Computed values

With r²SCAN, we obtain for Pu2In (space group P6_3/mmc) a bulk modulus of 51 GPa.
With HSE06 + spin-orbit coupling, we obtain for conduction electrons in Ca6HfO8 (space group Fm-3m) a Seebeck coefficient at 900 K (doping 1e+18 per cm³) of -697 μV/K, a Seebeck coefficient at 900 K (doping 1e+19 per cm³) of -499 μV/K, a Seebeck coefficient at 900 K (doping 1e+20 per cm³) of -304 μV/K and a Seebeck coefficient at 900 K (doping 1e+21 per cm³) of -130 μV/K.
Calculations on Zn on Sn's site in Zn2SnO4 (space group P4122) (in the growth that favours it most) with r²SCAN with HSE06 band edges (remark: further charges may be stable) yield a formation energy with Fermi level in mid gap of 2.60 eV.
Calculations on IrPSe (space group Pca2_1) (temp. 300 K) with r²SCAN yield a lattice thermal conductivity of 32 W/(m K), an isotopically pure lattice thermal conductivity of 33 W/(m K), a lattice thermal conductivity in 100 nm grains of 14 W/(m K), a lattice thermal diffusivity of 15 mm²/s, an isochoric heat capacity of 2.18 MJ/(m³ K) and a heat capacity weighted anharmonic linewidth percent of frequency of 0.20.